Calculated properties

We ran r2SCAN+rVV10 with HSE06 band edges on R-3m NaInSe2(10-14) on I-42d CdSiAs2(110) and found that its barrier height for holes going from the film to the substrate is -1.32 eV and its barrier height for electrons going from the substrate to the film is -0.989 eV.
When the RbTmS$_2$ (10-14) (R-3m)/ZnSnAs$_2$ (110) (I-42d) heterointerface is calculated with r2SCAN+rVV10 with HSE06 band edges (remark: 4f levels left out), the barrier height for holes going from the film to the substrate is -1.44 eV and the barrier height for electrons going from the substrate to the film is 1.10 eV.
When C2/m In2Ge2O7(010) on C2/m Y2Si2O7(010), fit 2 is calculated with r2SCAN+rVV10 with HSE06 band edges, the barrier height for holes going from the film to the substrate is -0.426 eV and the barrier height for electrons going from the substrate to the film is -3.17 eV.
We ran r2SCAN+rVV10 with HSE06 band edges on the Ca$_3$BiN (110) (Pm-3m)/CuI (110) (F-43m) heterointerface and found that its barrier height for holes going from the film to the substrate is 2.32 eV and its barrier height for electrons going from the substrate to the film is 0.47 eV.
When I4/mmm Sr2ZnN2(001) on I-43m Ca4Al6O13(100) is calculated with r2SCAN+rVV10 with HSE06 band edges, the barrier height for holes going from the film to the substrate is 3.78 eV and the barrier height for electrons going from the substrate to the film is -0.20 eV.
We ran r2SCAN+rVV10 with HSE06 band edges on the MgO (100) (Fm-3m)/CdSiAs$_2$ (101) (I-42d) heterointerface and found that its barrier height for holes going from the film to the substrate is -2.07 eV and its barrier height for electrons going from the substrate to the film is 3.17 eV.
When the ZnS (110) (F-43m)/ZnGeN$_2$ (010) (Pna2$_1$) heterointerface, fit 2 is calculated with r2SCAN+rVV10 with HSE06 band edges, the barrier height for holes going from the film to the substrate is 0.598 eV and the barrier height for electrons going from the substrate to the film is 0.738 eV.
We ran r2SCAN+rVV10 with HSE06 band edges on the ZnTe (110) (F-43m)/BaZnO$_2$ (10-10) (P3$_1$21) heterointerface, fit 2 and found that its barrier height for holes going from the film to the substrate is 1.53 eV and its barrier height for electrons going from the substrate to the film is -0.420 eV.
When the Ga$_2$Te$_5$ (100) (I4/m)/BaAgP (0001) (P6$_3$/mmc) heterointerface is calculated with r2SCAN+rVV10 with HSE06 band edges, the barrier height for holes going from the film to the substrate is -0.65 eV and the barrier height for electrons going from the substrate to the film is 0.11 eV.
When the RbSmSe$_2$ (10-14) (R-3m)/InGaAs$_2$ (100) (P-4m2) [zincblende (110)] heterointerface is calculated with r2SCAN+rVV10 with HSE06 band edges (remark: 4f levels left out), the barrier height for holes going from the film to the substrate is -0.80 eV and the barrier height for electrons going from the substrate to the film is 1.16 eV.
We ran r2SCAN+rVV10 with HSE06 band edges on the CaZn$_2$As$_2$ (0001) (P-3m1)/CuBSe$_2$ (110) (I-42d) heterointerface and found that its barrier height for holes going from the film to the substrate is 0.95 eV and its barrier height for electrons going from the substrate to the film is -0.18 eV.
When the CdCl$_2$ (0001) (R-3m)/InSe (0001) (P-6m2) heterointerface is calculated with r2SCAN+rVV10 with HSE06 band edges, the barrier height for holes going from the film to the substrate is -3.07 eV and the barrier height for electrons going from the substrate to the film is 0.69 eV.
When the LaP (100) (Fm-3m)/TiCoSb (100) (F-43m) heterointerface is calculated with r2SCAN+rVV10 with HSE06 band edges, the barrier height for holes going from the film to the substrate is 0.34 eV and the barrier height for electrons going from the substrate to the film is -0.98 eV.
We ran r2SCAN+rVV10 with dielectric-dependent hybrid r2SCAN band edges on the CuInS$_2$ (110) (I-42d)/Si$_3$Ge (112) (P-4m2) [diamond structure (110)] heterointerface (remark: not checked against measurements) and found that its barrier height for holes going from the film to the substrate is -0.67 eV and its barrier height for electrons going from the substrate to the film is -0.31 eV.
We ran r2SCAN+rVV10 with HSE06 band edges on the Ba$_2$ZnAs$_2$ (010) (Ibam)/NaCl (110) (Fm-3m) heterointerface and found that its barrier height for holes going from the film to the substrate is 4.32 eV and its barrier height for electrons going from the substrate to the film is -1.25 eV.
We ran r2SCAN+rVV10 with HSE06 band edges on the AgBr (110) (Fm-3m)/AlAs (110) (F-43m) heterointerface, fit 2 and found that its barrier height for holes going from the film to the substrate is -0.921 eV and its barrier height for electrons going from the substrate to the film is -0.956 eV.
We ran r2SCAN+rVV10 with HSE06 band edges on the PbSe (111) (Fm-3m)/WS$_2$ (0001) (P6$_3$/mmc) heterointerface and found that its barrier height for holes going from the film to the substrate is 1.02 eV.
We ran r2SCAN+rVV10 with HSE06 band edges on the 6H SiC (0001)B/RbNdO$_2$ (0001) (R-3m) heterointerface (remark: 4f levels left out) and found that its barrier height for holes going from the film to the substrate is -1.07 eV and its barrier height for electrons going from the substrate to the film is -2.95 eV.
We ran r2SCAN+rVV10 with HSE06 band edges on the CuGaS$_2$ (110) (I-42d)/MgO (100) (Fm-3m) heterointerface and found that its barrier height for holes going from the film to the substrate is 1.49 eV and its barrier height for electrons going from the substrate to the film is -3.02 eV.
We ran r2SCAN+rVV10 with HSE06 band edges on the Cs$_2$ZrCl$_6$ (100) (Fm-3m)/Cu$_2$WS$_4$ (001) (I-42m) heterointerface and found that its barrier height for holes going from the film to the substrate is -0.689 eV and its barrier height for electrons going from the substrate to the film is 1.93 eV.
When the ZnTe (110) (F-43m)/SrZnO$_2$ (001) (Pnma) heterointerface, fit 2 is calculated with r2SCAN+rVV10 with HSE06 band edges, the barrier height for holes going from the film to the substrate is 2.34 eV and the barrier height for electrons going from the substrate to the film is 0.520 eV.
When the CdZnTe$_2$ (001) (P-4m2) [zincblende (100)]/HgCdTe$_2$ (001) (P-4m2) [zincblende (100)] heterointerface, fit 2 is calculated with r2SCAN+rVV10 with dielectric-dependent hybrid r2SCAN band edges (remark: not checked against measurements), the barrier height for holes going from the film to the substrate is -0.20 eV and the barrier height for electrons going from the substrate to the film is 1.11 eV.
We ran r2SCAN+rVV10 with HSE06 band edges on the AlAs (100) (F-43m)/CaS (100) (Fm-3m) heterointerface and found that its barrier height for holes going from the film to the substrate is 1.68 eV and its barrier height for electrons going from the substrate to the film is 0.26 eV.
We ran r2SCAN+rVV10 with HSE06 band edges on the NaF (100) (Fm-3m)/K$_2$S$_3$ (010) (Cmc2$_1$) heterointerface and found that its barrier height for holes going from the film to the substrate is -4.25 eV and its barrier height for electrons going from the substrate to the film is 2.22 eV.